{"compound": "ZrMoN", "space_group": "#129", "system": "(001) surface", "method": "DFT-r2SCAN", "remark": "on (001), with the saddle 0.31 eV below the gas", "r2SCAN E_act for surface dissociation of H2O (gas-phase initial state) [eV]": 0.00}